Calculated properties

ScNbO₄ in No. 115 was studied in MACE-MPA-0 (machine-learned potential), where its conventional cell volume equals 65.29 Å³ and its number of atoms in the cell equals 6.

Within r2SCAN, Co2RhPd12 in C2/m is found to have a conventional cell volume of 433.2 Å³ and a number of atoms in the cell of 30.

Au₃O in No. 162 was studied in r²SCAN+SOC, where its conventional cell volume (Z = 2) equals 125.2 Å³.

Within MACE-MPA-0 (machine-learned potential), ScInGa₂Al₂N₆ in No. 8 is found to have a conventional cell volume of 299.3 Å³ and a number of formula units Z of 2.